Calculations on PbSO in P21212 with rev-vdW-DF2 (remark: doubtful: it includes the strain energy of another functional's geometry) yield an energy of mixing from PbO2 and PbS2 in the Pbcn structure of 52.95 meV/atom.